Calculated properties

- h-BN (P63/mmc), Be on B's site next to Mg on B's site: hybrid DFT (HSE06) (remark: Be_B–Mg_B(-1) has rearranged away from the named sites) binding energy (positive if they attract) (Be_B(-1) + Mg_B(0) → Be_B–Mg_B(-1)) 0.74 eV
- thorium cobalt antimonide (ThCoSb) (No. 216): hybrid DFT (HSE06) calculated least direct gap 1.80 eV, calculated band gap with spin-orbit coupling 1.05 eV, calculated least direct gap with spin-orbit coupling 1.47 eV
- strontium chromium fluoride (SrCr2F6) (No. 12): r2SCAN+U elastic constant (C46) -4.5 GPa
- gallium tungsten molybdenum oxide (GaWMoO6) (No. 7): r2SCAN+U electrons per atom (filled shells, Ga 4s) 0.5, band centre from the valence band top (filled shells, Ga 4s) -7.04 eV, electrons per atom (filled shells, Ga 4p) 0.7, band centre from the valence band top (filled shells, Ga 4p) -5.46 eV, electrons per atom (filled shells, W 5d) 3.2, band centre from the valence band top (filled shells, W 5d) -4.51 eV
- Ni2CuIn (I-4m2), (100) surface, 3.7 Å film: DFT (LDA) work function 4.60 eV
- BiMnSe2I (No. 12): hybrid DFT (HSE06) calculated band gap 2.09 eV
- Sr2Sn (Pnma), (001) surface, 10.0 Å film: DFT-PBEsol surface ionization energy 2.63 eV
- C6H12Ga4O18P6 (P-1): r2SCAN+rVV10 electron mass (at 27° from [011]) 0.65 m_e, electron mass (at 29° from a) 0.80 m_e, electron mass (at 18° from [1−11]) 1.1 m_e